| formula | space group | case | functional | remark | result |
|---|---|---|---|---|---|
| Fr2NaGaCl5F | #107 | +3.6% shear strain between [110] and [001] | PBEsol | - | lowest q = 0 optical phonon frequency ν_opt (minus sign if imaginary) 22.75 1/cm; one-third of the trace of the high-frequency dielectric tensor 3.075; orientationally averaged refractive index in the long-wavelength limit 1.754 |
| SrSbS2F | #2 | La substituting for Sr (La_Sr), site 2i at 0.27 0.02 0.89, in the growth that favours it most | r²SCAN+rVV10 with HSE06 band edges | further charges may be stable | formation energy with the Fermi level at midgap -0.82 eV |
| TiCo | - | (001)-cut slab, about 8 Å thick, with Al for the outermost Co | PBEsol | - | density of states within about 0.2 eV of the Fermi energy 0.952 states/eV per atom |
| IrH2Cl6 | C2/c | - | r²SCAN+rVV10 | - | mean atomic volume 21.4 Å^3/atom |
| BaBe2ZnB2O6F2 | P-3 | at 8 GPa | HSE06 | doubtful | directionally averaged hole effective mass (harmonic mean) 1.967 mₑ |
| wurtzite zinc telluride | #186 | interstitial H (H_i), in the growth that favours it most | r²SCAN+rVV10 with HSE06 band edges | - | formation energy at the VBM for charge state +1 1.38 eV; formation energy at the VBM for charge state -1 3.15 eV; formation energy at the VBM for charge state -2 6.43 eV; formation energy at the VBM for charge state -3 8.58 eV |
| Zr4Fe3Al16 | #123 | - | r2SCAN | - | shear modulus of elasticity 75.1 GPa; elastic modulus (E) 183 GPa; transverse contraction ratio 0.22; density ρ 4.28 g cm⁻³; bulk modulus 109 GPa; elastic anisotropy (universal index) 0.13 |
| BaGa2SiS6 | #1 | (010) facet, terminated by S over Ga, from the bulk band edges | r2SCAN | - | surface electron affinity (EA) 4.06 eV |